When wurtzite AlAs [P63mc] is calculated with RPBE, the volume of the conventional unit cell (4 atoms) is 96.45 Å³ and the volume per atom is 24.11 Å³.

We ran r2SCAN+U on Cu2Ba4O7 [P2_1/c] and found that its volume of the conventional unit cell (26 atoms) is 418.1 Å³.

When scheelite-type ZnSrF4 is calculated with DFT-PBEsol, the volume of the conventional unit cell (Z = 4) is 342.2 Å³.

When Sn2NiY3 [Pnma] is calculated with r2SCAN+rVV10, the volume of the conventional unit cell is 604.1 Å³, the number of atoms in the cell is 24 and the volume per atom is 25.17 Å³.

We ran mBEEF on NbHfSi2C4 [P3m1] and found that its unit cell volume (Z = 1) is 100.2 Å³.

When FeCo3Sr6O12 [C2] is calculated with r2SCAN+U, the conventional cell volume (Z = 2) is 573.8 Å³ and the volume per atom is 13.04 Å³.

When Cd2Y2Cs2Te5Se [Amm2] is calculated with DFT-PBE, the cell volume V is 906.0 Å³ and the number of formula units Z is 2.

We ran r2SCAN+D4 on BOF [Pmc2_1] and found that its volume of the unit cell (6 atoms) is 62.94 Å³ and its volume per atom is 10.49 Å³.